Calculated properties

According to r2SCAN+U+rVV10, Mn2Br3F (space group C2/m) has an effective hole mass for density of states calculations of 5.0 m₀, an effective density of states in the valence band at 300 K of 2.8e+20 cm^-3 and a valence-band separation Ev1 − Ev2 within the VBM spin channel of 0.21 eV.
According to r2SCAN+rVV10, diarsenic trioxide (As2O3) (space group P2_1) has an effective hole mass for density of states calculations of 1.6 m₀, an effective density of states in the valence band at 300 K of 5.3e+19 cm^-3 and an energy separation ΔE to the next valence band of 0.22 eV.
According to r2SCAN+rVV10, C8H18Cd2Cl4N2O6 (space group P2_1/c) has an effective hole mass for density of states calculations of 7.2 m₀, an effective density of states in the valence band at 300 K of 4.8e+20 cm^-3 and an energy separation ΔE to the next valence band of 0.00 eV.
At the r2SCAN+rVV10 level, TaOSe (space group P2_1/c) shows an effective hole mass for density of states calculations of 1.8 m₀, an effective density of states in the valence band at 300 K of 6.1e+19 cm^-3 and an energy separation ΔE to the next valence band of 0.01 eV.
At the r2SCAN+rVV10 level, Hf2ZrS6 (space group C2/m) shows an effective hole mass for density of states calculations of 3.1 m₀, an effective density of states in the valence band at 300 K of 1.3e+20 cm^-3 and an energy separation ΔE to the next valence band of 0.00 eV.
According to r2SCAN+rVV10, YPTeSe3 (space group P-1) has an effective hole mass for density of states calculations of 0.83 m₀, an effective density of states in the valence band at 300 K of 1.9e+19 cm^-3 and an energy separation ΔE to the next valence band of 0.63 eV.
According to r2SCAN+rVV10, lithium guanidinate (CH4LiN3) (space group P2_1/c) has an effective hole mass for density of states calculations of 11 m₀, an effective density of states in the valence band at 300 K of 8.6e+20 cm^-3 and an energy separation ΔE to the next valence band of 0.00 eV.